Calculated properties

Formula	Space group	Functional	Remark	Formation energy per atom [eV atom⁻¹]
Al1 Cd3 O6 Sc1	R3m	hybrid DFT (HSE06)	doubtful: it includes the strain energy of another functional's geometry	-2.04